{"formula": "Ta2Co3Ga", "sg": "P63/mmc", "xc": "r2SCAN meta-GGA", "DOS at E_F with SOC [per eV per atom]": 0.76}
{"formula": "AgGa4AlSe8", "sg": "P-42m", "xc": "r2SCAN meta-GGA", "orientationally averaged effective hole mass (harmonic average) [m_e]": 0.885, "polycrystalline shear modulus in the Voigt-Reuss-Hill approximation [GPa]": 20.29, "aggregate Young's modulus Y (VRH) [GPa]": 52.01, "C11 [GPa]": 65.04, "C12 [GPa]": 40.93}
{"formula": "ZrNb2Si", "sg": "Cmcm", "xc": "r2SCAN meta-GGA", "4d-projected local density of states at the Fermi level per eV per zirconium atom": 0.74, "4d-projected local density of states at the Fermi level per eV per niobium atom": 0.91, "3p-projected local density of states at the Fermi level per eV per silicon atom": 0.19}
{"formula": "HgCdTeSe", "sg": "R3m", "case": "F substituting for Te, in the growth that favours it most", "xc": "r2SCAN+rVV10 with HSE06 band edges", "remark": "further charges may be stable", "formation energy at the VBM for charge state +1 [eV]": 0.98, "formation energy at the VBM for charge state -1 [eV]": 1.69}
{"formula": "BaMgPF", "sg": "P4/nmm", "xc": "r2SCAN meta-GGA", "hole effective mass in the ab plane [m_e]": 0.63}
{"formula": "Ba2Sr3Mg3", "sg": "Immm", "xc": "r2SCAN meta-GGA", "magnetization [T]": 0.001, "spin polarization at the Fermi level [%]": -21}
{"formula": "TiVPt6", "sg": "P4/mmm", "xc": "r2SCAN meta-GGA", "DOS at E_F with SOC [per eV per atom]": 0.55, "cohesive energy E_c including the spin-orbit interaction [eV atom⁻¹]": 5.72}
{"formula": "NbCr2B2", "sg": "I4/mmm", "xc": "r2SCAN meta-GGA", "minimum B–B interatomic distance [Å]": 1.74, "closest Cr–B contact distance [Å]": 2.22, "closest Nb–B contact distance [Å]": 2.48}
{"formula": "Li2VO2(PO4)", "sg": "Pna21", "xc": "r2SCAN meta-GGA", "stiffness matrix element C44 [GPa]": 45.2, "stiffness matrix element C55 [GPa]": 45.1, "stiffness matrix element C66 [GPa]": 34.3}
{"formula": "CaTe2O5", "sg": "P21/c", "measured": "CaTe2O5 (phase not stated): static permittivity = 19.3 (ceramic, at 10 GHz)", "xc": "RPBE", "low-frequency dielectric constant": 12}
{"formula": "Au2Cu3", "sg": "R-3m", "xc": "HSE06 hybrid DFT", "calculated E_g [eV]": 0.0}
{"formula": "BaNi2Ge2", "sg": "Pnma", "case": "dilute solid solution of cobalt", "xc": "r2SCAN meta-GGA", "remark": "it replaces Ni; with a chemical potential of -0.37 eV for the replaced atom", "impurity solution energy relative to its pure element [eV]": 0.23}
{"formula": "ErTl3", "sg": "Pm-3m", "xc": "r2SCAN meta-GGA", "density of states at the Fermi energy [per eV per atom]": 0.47}
{"formula": "Ba2La2Ge4O13", "sg": "C2/c", "xc": "r2SCAN meta-GGA", "stiffness matrix element C44 [GPa]": 48.8, "stiffness matrix element C55 [GPa]": 31.5, "stiffness matrix element C66 [GPa]": 39.2, "stiffness matrix element C15 [GPa]": -13.3, "stiffness matrix element C25 [GPa]": 0.6, "stiffness matrix element C35 [GPa]": -4.1}
{"formula": "PtSiSb", "sg": "Pbca", "case": "temperature: 300, mass of: Si, mass: 122.0", "xc": "Boltzmann equation in r2SCAN, with Si's mass set to 122", "directionally averaged κ_L at 300 K from the r2SCAN phonon BTE with one element's mass altered [W/m·K]": 10.43, "maximum directional κ_L at 300 K from the r2SCAN phonon Boltzmann transport equation with one element's mass modified [W/m·K]": 12.62, "lattice thermal conductivity along the least conductive direction at 300 K (BTE, r2SCAN, one element's atomic mass modified) [W/m·K]": 8.41, "κ_lat anisotropy ratio (max/min) at 300 K from the r2SCAN phonon BTE with mass substitution on a single element": 1.50, "r2SCAN BTE isotope-pure κ_ph at T = 300 K, averaged over directions, with one element assigned a different mass [W/m·K]": 10.56, "average phonon linewidth-to-frequency ratio at 300 K from the r2SCAN Boltzmann transport equation with the mass of one element modified [%]": 0.34}
{"formula": "MnVO3-I", "xc": "r2SCAN+U", "pressure derivative of the band gap [meV/GPa]": -11.6, "calculated bandgap volume deformation potential α_V [eV]": 1.90, "calculated volume deformation potential of the minimum direct band gap [eV]": 2.03, "normalized volume derivative of the magnetic moment, (V/M)(dM/dV)": 0.19, "bulk modulus −V(∂P/∂V) [GPa]": 163}